DFT results

Q: What does r2SCAN give for NaMgSi3N5 (P21)?
A: The conventional cell volume is 211.0 Å³ and the number of atoms in the cell is 20.

Q: What does HSEsol give for Mg3RhGa2 (Immm) (remark: doubtful: it relaxed to a cell whose proportions differ from the given one's by over 8%)?
A: The conventional cell volume is 211.3 Å³ and the number of formula units Z is 2.

Q: What does PBE+D3(BJ) give for Bi3AsSb4Se6Te6 (Pm)?
A: The conventional cell volume (Z = 1) is 580.5 Å³ and the volume per atom is 29.02 Å³.

Q: What does r2SCAN give for TlAgO2 (R-3m)?
A: The conventional cell volume (hexagonal axes, Z = 3) is 195.2 Å³.